Computed values

Pb2Ti3O8 [C2/m], +1.5% biaxial strain in the (010) plane
functional: HSE
computed band gap: 2.99 eV

SrEu2(AsO4)2 [R-3m]
functional: r²SCAN
volume per atom: 13.8 Å^3/atom

FeRh5Al6 [P-3m1], double counting: fixed, bands: pbesol, kelvin: 600
functional: PBEsol+DMFT at 600 K with a fixed double counting, paramagnetic
DMFT gap in the paramagnetic phase: 0.0 eV
effective mass enhancement from dynamical mean-field theory: 1.31
γ_DMFT per f.u.: 7.9 mJ/(mol K²)
largest screened local moment along one axis from paramagnetic DMFT: 0.28 Bohr magnetons
largest DMFT instantaneous on-site magnetic moment (z component): 1.64 Bohr magnetons

Ba3Pd2Ga2 [Immm]
functional: r²SCAN
volume per atom: 30.0 Å^3/atom

ordered Mg0.2Zn0.8O [P3m1]
functional: r²SCAN
shortest Mg–O distance: 1.96 angstrom
shortest Zn–O distance: 1.97 angstrom

Ca(OH)Cl [P63mc], interstitial Cl
functional: HSE
(+/0) level relative to the valence band maximum: 2.08 eV
(+/0) level's depth below the conduction band minimum: 4.82 eV
(0/-) level relative to the valence band maximum: 2.09 eV
(0/-) level's depth below the conduction band minimum: 4.80 eV

a-(Hf0.49Si0.39Zr0.12)O2
functional: r2SCAN with HSE06's shift
remark: a learned potential made the glass
computed Tauc gap: 5.712 eV
n (λ = 633 nm): 1.835

Hf2CuP [P21/m]
functional: r²SCAN
⟨q_Bader⟩(Hf): 1.46 e
⟨q_Bader⟩(Cu): -1.22 e
⟨q_Bader⟩(P): -1.70 e